Task: estimate the DFT-r2SCAN result for Ba2Ca3Si7 (P-62m).
Answer: energy above the convex hull 3 meV per atom, cohesive energy 4.11 eV atom⁻¹, electronic density of states at the Fermi level N(EF) 0.24 per eV per atom, bare electronic specific heat coefficient γ 6.8 mJ/(mol K²) and theoretical density 3.31 g/cc

Q: What does DFT-r2SCAN give for orthorhombic LaFe2GeC (Cmcm)?
A: The energy above the convex hull is 109 meV per atom, the cohesive energy is 5.22 eV atom⁻¹, the electronic density of states at the Fermi level N(EF) is 0.31 per eV per atom, the bare electronic specific heat coefficient γ is 3.65 mJ/(mol K²) and the theoretical density is 6.98 g/cc.

Q: What does DFT-r2SCAN give for orthorhombic BaNiCrS3 (Cmcm)?
A: The energy above the convex hull is 73 meV per atom, the cohesive energy is 4.46 eV atom⁻¹, the electronic density of states at the Fermi level N(EF) is 0.38 per eV per atom, the bare electronic specific heat coefficient γ is 5.34 mJ/(mol K²) and the theoretical density is 4.78 g/cc.

Task: estimate the r²SCAN+U+rVV10 result for rhombohedral CsAgMn2I8 (R-3).
Answer: energy above the convex hull 106 meV per atom, electronic density of states at the Fermi level N(EF) 0.55 per eV per atom, bare electronic specific heat coefficient γ 15.6 mJ/(mol K²), theoretical density 4.90 g/cc and formation energy with SOC -0.679 eV atom⁻¹

Q: What does DFT-r2SCAN give for tetragonal Ce2Pt2In (P4/mbm)?
A: The energy above the convex hull is 2 meV per atom, the cohesive energy is 5.46 eV atom⁻¹, the electronic density of states at the Fermi level N(EF) is 1.26 per eV per atom, the bare electronic specific heat coefficient γ is 14.90 mJ/(mol K²), the theoretical density is 11.08 g/cc and the formation energy with SOC is -1.092 eV atom⁻¹.

Q: What does DFT-r2SCAN give for K3Na2AlF9 (P-3m1)?
A: The energy above the convex hull is 44 meV per atom, the cohesive energy is 4.16 eV atom⁻¹, the electronic density of states at the Fermi level N(EF) is 0.24 per eV per atom, the bare electronic specific heat coefficient γ is 8.5 mJ/(mol K²) and the theoretical density is 2.87 g/cc.

Task: estimate the DFT-r2SCAN result for HfZrAu2Ge4 (P4mm).
Answer: energy above the convex hull 90 meV per atom, cohesive energy 4.67 eV atom⁻¹, electronic density of states at the Fermi level N(EF) 0.38 per eV per atom, bare electronic specific heat coefficient γ 7.20 mJ/(mol K²), theoretical density 11.01 g/cc and formation energy with SOC -0.379 eV atom⁻¹

Task: estimate the DFT-r2SCAN result for tetragonal Zr2Pd9Sn (P4/mmm).
Answer: energy above the convex hull 0.0 meV per atom, cohesive energy 5.03 eV atom⁻¹, electronic density of states at the Fermi level N(EF) 0.17 per eV per atom, bare electronic specific heat coefficient γ 4.7 mJ/(mol K²), theoretical density 10.9 g/cc and formation energy with SOC -0.731 eV atom⁻¹

Q: What does r²SCAN+rVV10 give for Y2C electride?
A: The energy above the convex hull is 0.0 meV per atom, the cohesive energy is 5.89 eV atom⁻¹, the electronic density of states at the Fermi level N(EF) is 0.41 per eV per atom, the bare electronic specific heat coefficient γ is 2.91 mJ/(mol K²) and the theoretical density is 4.58 g/cc.

Q: What does DFT-r2SCAN give for rhombohedral La4Mg3Al (R-3m)?
A: The energy above the convex hull is 17 meV per atom, the cohesive energy is 3.25 eV atom⁻¹, the electronic density of states at the Fermi level N(EF) is 1.09 per eV per atom, the bare electronic specific heat coefficient γ is 20.56 mJ/(mol K²) and the theoretical density is 4.48 g/cc.

Task: estimate the DFT-r2SCAN result for tetragonal Sc2Pt9Zn (P4/mmm).
Answer: energy above the convex hull 4 meV per atom, cohesive energy 5.93 eV atom⁻¹, electronic density of states at the Fermi level N(EF) 0.76 per eV per atom, bare electronic specific heat coefficient γ 21.4 mJ/(mol K²), theoretical density 17.15 g/cc and formation energy with SOC -0.845 eV atom⁻¹

Q: What does DFT-r2SCAN give for tetragonal LaMg2Ir2 (I4/mmm)?
A: The energy above the convex hull is 49 meV per atom, the cohesive energy is 4.84 eV atom⁻¹, the electronic density of states at the Fermi level N(EF) is 0.40 per eV per atom, the bare electronic specific heat coefficient γ is 4.65 mJ/(mol K²), the theoretical density is 9.18 g/cc and the formation energy with SOC is -0.497 eV atom⁻¹.

Q: What does DFT-r2SCAN give for La2YGe2 (P4/mbm)?
A: The energy above the convex hull is 39 meV per atom, the cohesive energy is 4.84 eV atom⁻¹, the electronic density of states at the Fermi level N(EF) is 0.26 per eV per atom, the bare electronic specific heat coefficient γ is 3.10 mJ/(mol K²) and the theoretical density is 6.06 g/cc.

Task: estimate the DFT-r2SCAN result for Ca4AuIn (C2/c).
Answer: energy above the convex hull 77 meV per atom, cohesive energy 2.86 eV atom⁻¹, electronic density of states at the Fermi level N(EF) 0.70 per eV per atom, bare electronic specific heat coefficient γ 9.96 mJ/(mol K²), theoretical density 3.97 g/cc and formation energy with SOC -0.509 eV atom⁻¹

Q: What does r²SCAN+rVV10 give for tetragonal AgCu2I4 (P-42m)?
A: The energy above the convex hull is 17 meV per atom, the cohesive energy is 2.67 eV atom⁻¹, the electronic density of states at the Fermi level N(EF) is 0.74 per eV per atom, the bare electronic specific heat coefficient γ is 12.25 mJ/(mol K²), the theoretical density is 5.62 g/cc and the formation energy with SOC is -0.200 eV atom⁻¹.

Task: estimate the DFT-r2SCAN result for PtZn2 (Cmcm).
Answer: energy above the convex hull 0.0 meV per atom, cohesive energy 3.39 eV atom⁻¹, electronic density of states at the Fermi level N(EF) 0.21 per eV per atom, bare electronic specific heat coefficient γ 1.50 mJ/(mol K²), theoretical density 12.78 g/cc and formation energy with SOC -0.489 eV atom⁻¹

Task: estimate the DFT-r2SCAN result for hexagonal Dy5Si3B (P63/mcm).
Answer: energy above the convex hull 163 meV per atom, electronic density of states at the Fermi level N(EF) 0.74 per eV per atom, bare electronic specific heat coefficient γ 15.66 mJ/(mol K²) and theoretical density 7.54 g/cc

Task: estimate the DFT-r2SCAN result for hexagonal Fe3Sn.
Answer: energy above the convex hull 64 meV per atom, cohesive energy 4.25 eV atom⁻¹, electronic density of states at the Fermi level N(EF) 0.56 per eV per atom, bare electronic specific heat coefficient γ 5.32 mJ/(mol K²), theoretical density 8.38 g/cc and formation energy with SOC 0.065 eV atom⁻¹

Task: estimate the DFT-r2SCAN result for orthorhombic BaY2AgAu2In3 (Amm2).
Answer: energy above the convex hull 91 meV per atom, cohesive energy 3.67 eV atom⁻¹, electronic density of states at the Fermi level N(EF) 0.44 per eV per atom, bare electronic specific heat coefficient γ 9.27 mJ/(mol K²), theoretical density 8.60 g/cc and formation energy with SOC -0.659 eV atom⁻¹

Q: What does DFT-r2SCAN give for hexagonal Sc4GaN2S (P-6m2)?
A: The energy above the convex hull is 79 meV per atom, the cohesive energy is 5.66 eV atom⁻¹, the electronic density of states at the Fermi level N(EF) is 0.40 per eV per atom, the bare electronic specific heat coefficient γ is 7.44 mJ/(mol K²) and the theoretical density is 4.26 g/cc.

Task: estimate the DFT-r2SCAN result for orthorhombic YPt2Al (Pnma).
Answer: energy above the convex hull 40 meV per atom, cohesive energy 6.01 eV atom⁻¹, electronic density of states at the Fermi level N(EF) 0.50 per eV per atom, bare electronic specific heat coefficient γ 4.72 mJ/(mol K²), theoretical density 11.55 g/cc and formation energy with SOC -1.215 eV atom⁻¹

Q: What does DFT-r2SCAN give for orthorhombic Nb6WAl (Amm2)?
A: The energy above the convex hull is 44 meV per atom, the cohesive energy is 6.37 eV atom⁻¹, the electronic density of states at the Fermi level N(EF) is 0.75 per eV per atom, the bare electronic specific heat coefficient γ is 14.16 mJ/(mol K²), the theoretical density is 9.18 g/cc and the formation energy with SOC is -0.098 eV atom⁻¹.

Q: What does DFT-r2SCAN give for tetragonal MgPt6In (P4/mmm)?
A: The energy above the convex hull is 2 meV per atom, the cohesive energy is 5.30 eV atom⁻¹, the electronic density of states at the Fermi level N(EF) is 0.78 per eV per atom, the bare electronic specific heat coefficient γ is 14.64 mJ/(mol K²), the theoretical density is 17.35 g/cc and the formation energy with SOC is -0.496 eV atom⁻¹.

Q: What does DFT-r2SCAN give for tetragonal Pd3PtCu12 (P4/mmm)?
A: The energy above the convex hull is 3 meV per atom, the cohesive energy is 4.16 eV atom⁻¹, the electronic density of states at the Fermi level N(EF) is 0.39 per eV per atom, the bare electronic specific heat coefficient γ is 14.7 mJ/(mol K²), the theoretical density is 10.68 g/cc and the formation energy with SOC is -0.110 eV atom⁻¹.

Task: estimate the DFT-r2SCAN result for rhombohedral CaCoGa2 (R-3m).
Answer: energy above the convex hull 145 meV per atom, cohesive energy 3.43 eV atom⁻¹, electronic density of states at the Fermi level N(EF) 0.36 per eV per atom, bare electronic specific heat coefficient γ 3.36 mJ/(mol K²) and theoretical density 5.24 g/cc

Q: What does DFT-r2SCAN give for tetragonal MgV2Rh3 (P4/mmm)?
A: The energy above the convex hull is 38 meV per atom, the cohesive energy is 5.02 eV atom⁻¹, the electronic density of states at the Fermi level N(EF) is 0.66 per eV per atom, the bare electronic specific heat coefficient γ is 9.42 mJ/(mol K²) and the theoretical density is 8.55 g/cc.

Task: estimate the DFT-r2SCAN result for tetragonal YPtGa6 (P4/mmm).
Answer: energy above the convex hull 15 meV per atom, cohesive energy 3.88 eV atom⁻¹, electronic density of states at the Fermi level N(EF) 0.26 per eV per atom, bare electronic specific heat coefficient γ 4.96 mJ/(mol K²), theoretical density 7.93 g/cc and formation energy with SOC -0.525 eV atom⁻¹

Q: What does DFT-r2SCAN give for tetragonal Sc4HfPt5 (P4/mmm)?
A: The energy above the convex hull is 55 meV per atom, the cohesive energy is 6.33 eV atom⁻¹, the electronic density of states at the Fermi level N(EF) is 0.65 per eV per atom, the bare electronic specific heat coefficient γ is 15.3 mJ/(mol K²), the theoretical density is 12.37 g/cc and the formation energy with SOC is -1.223 eV atom⁻¹.

Q: What does DFT-r2SCAN give for tetragonal MgZr2Cu2 (P4/mbm)?
A: The energy above the convex hull is 16 meV per atom, the cohesive energy is 4.31 eV atom⁻¹, the electronic density of states at the Fermi level N(EF) is 0.76 per eV per atom, the bare electronic specific heat coefficient γ is 9.00 mJ/(mol K²) and the theoretical density is 6.14 g/cc.

Task: estimate the r²SCAN+rVV10 result for monoclinic Cs2YThS4 (P2/m).
Answer: energy above the convex hull 32 meV per atom, cohesive energy 5.12 eV atom⁻¹, electronic density of states at the Fermi level N(EF) 0.43 per eV per atom, bare electronic specific heat coefficient γ 8.08 mJ/(mol K²), theoretical density 5.06 g/cc and formation energy with SOC -2.051 eV atom⁻¹

Task: estimate the DFT-r2SCAN result for monoclinic Sc6Bi2SbSe3 (C2/m).
Answer: energy above the convex hull 49 meV per atom, cohesive energy 4.58 eV atom⁻¹, electronic density of states at the Fermi level N(EF) 0.51 per eV per atom, bare electronic specific heat coefficient γ 14.5 mJ/(mol K²), theoretical density 6.21 g/cc and formation energy with SOC -1.336 eV atom⁻¹

Task: estimate the DFT-r2SCAN result for Ta2CrRu (P4/mmm).
Answer: energy above the convex hull 30 meV per atom, cohesive energy 6.68 eV atom⁻¹, electronic density of states at the Fermi level N(EF) 0.34 per eV per atom, bare electronic specific heat coefficient γ 3.16 mJ/(mol K²), theoretical density 14.09 g/cc and formation energy with SOC -0.269 eV atom⁻¹